LAK predicts that MoCa<sub>2</sub>O<sub>5</sub> (100) [C2] (8.6 Å film) has a VBM depth below vacuum of 5.48 eV.